Calculated properties

| Crystal | Space group | Method | Remark | Formation energy [eV/atom] |
|---|---|---|---|---|
| HfPt₂S₂Se₄ | #156 | r²SCAN+rVV10 | doubtful: it includes the strain energy of another functional's geometry | -0.9 |
| Ga₃Li₃PdSn₂ | #189 | AM05 | doubtful: it includes the strain energy of another functional's geometry | -0.4 |